{"compound": "Cl4Cu4O12Te5", "space_group": "#85", "method": "r2SCAN", "bulk/shear modulus ratio": 2.38, "longitudinal speed of sound [km s⁻¹]": 3.97, "shear-wave speed c_s [km s⁻¹]": 2.06, "Debye-averaged speed of sound [km s⁻¹]": 2.30, "T_D [K]": 269, "κ_ph,min [W/mK]": 0.69}
{"compound": "SrAu4Te", "space_group": "F-43m", "method": "r2SCAN", "Sr 4d partial density of states at the Fermi level per eV per Sr atom": 0.002, "Au 5d partial density of states at the Fermi level per eV per Au atom": 0.001, "Te 5s partial density of states at the Fermi level per eV per Te atom": 0.001, "Te 5p partial density of states at the Fermi level per eV per Te atom": 0.004}